DFT results

DFT-HSE06 run on Ti2CaSrO6 (space group Ama2) finished: cell volume = 462.4 Å³, number of formula units Z = 4
DFT-PBEsol run on AlGaNAs (space group R3m) finished: cell volume (hexagonal axes) = 390.2 Å³, number of atoms in the cell = 24, volume per atom = 16.26 Å³
DFT-r2SCAN run on Ca3Sb (space group Pm-3m) finished: cell volume (Z = 1) = 124.6 Å³, volume per atom = 31.15 Å³
DFT-r2SCAN run on WOCl3 (space group P42/mnm) finished: cell volume = 469.6 Å³, number of atoms in the cell = 20, volume per atom = 23.48 Å³